SnH2F2 (Im-3m, no. 229) / r2SCAN+rVV10 / unit cell volume: 612.0 Å³ / number of formula units Z: 6
Al2Ni (C2/c) / MEAM (force field) / unit cell volume (12 atoms): 159.8 Å³
Ca-Mg-Au compound CaMg2Au3 (P4/mmm, no. 123) / DFT-r2SCAN / volume of the unit cell (6 atoms): 116.5 Å³
vanadium dioxyfluoride (P2_1, no. 4) / DFT-r2SCAN / unit cell volume: 101.8 Å³ / number of atoms in the cell: 8
Sr-Au-In compound Sr3Au2In (P4/mmm, no. 123) / DFT-r2SCAN / unit-cell volume (6 atoms): 176.8 Å³
barium tantalum tin oxide Ba2TaSnO6 (P4/mmm, no. 123) / HISS / unit cell volume: 140.4 Å³ / number of formula units Z: 1
AsS2 (C2/m, no. 12) / MACE-MPA-0+D3(BJ) (machine-learned potential) / volume of the unit cell: 535.4 Å³ / number of formula units Z: 8 / volume per atom: 22.31 Å³
VS2I2 (P-1, no. 2) / r2SCAN+rVV10 / cell volume (Z = 2): 276.1 Å³
Cs-K-Cd-Pb compound CsKCdPb (Ama2, no. 40) / PET-OMat-S (machine-learned potential) / volume of the unit cell (Z = 4): 729.3 Å³
Ca-Y-Rh compound CaYRh2 (P4/mmm, no. 123) / r2SCAN+rVV10 / volume of the conventional unit cell (Z = 1): 78.28 Å³
CdHgTe2 (Cm) / DFT-PBEsol / volume of the unit cell (16 atoms): 553.6 Å³ / volume per atom: 34.60 Å³
orthorhombic perovskite ScVO3 / r2SCAN+U+rVV10 / volume of the unit cell (Z = 4): 205.0 Å³
Ti2WCu (Fm-3m) / DFT-r2SCAN / unit cell volume: 239.4 Å³ / number of atoms in the cell: 16
Sc4Mn4Si3Ge (Pm, no. 6) / DFT-PBEsol / unit cell volume: 180.5 Å³ / number of formula units Z: 1
rock-salt indium monoselenide (Fm-3m, no. 225) / DFT-PBEsol / volume of the conventional unit cell (8 atoms): 195.5 Å³
FeSi-type osmium monosilicide (P2_13, no. 198) / DFT-HSE06 / volume of the conventional unit cell: 106.2 Å³ / number of formula units Z: 4
sodium aluminum telluride NaAlTe2 (I-42d, no. 122) / r2SCAN+rVV10 / cell volume V (16 atoms): 527.2 Å³ / volume per atom: 32.95 Å³
MAX-phase Ti2CGe / DFT-PBEsol / unit cell volume: 104.0 Å³ / number of atoms in the cell: 8 / volume per atom: 13.00 Å³
sinoite (disilicon dinitride oxide) / DFT-PBEsol / unit cell volume (20 atoms): 240.0 Å³ / volume per atom: 12.00 Å³
LuSF (R-3m, no. 166) / DFT-HSE06 / unit cell volume (hexagonal axes, 18 atoms): 334.6 Å³
L12 TiNi3 / MACE-MPA-0 (machine-learned potential) / volume of the conventional unit cell: 47.03 Å³ / number of formula units Z: 1 / volume per atom: 11.76 Å³
strontium nickel iridium oxide Sr2NiIrO6 (P1, no. 1) / r2SCAN+U / cell volume: 121.7 Å³ / number of formula units Z: 1 / volume per atom: 12.17 Å³
C3Se2Cl4 (P21/m) / r2SCAN+D4 / volume of the unit cell (18 atoms): 389.2 Å³ / volume per atom: 21.62 Å³
silver cadmium tin telluride Ag2CdSnTe4 (I-42m, no. 121) / DFT-r2SCAN / unit cell volume: 543.4 Å³ / number of formula units Z: 2 / volume per atom: 33.96 Å³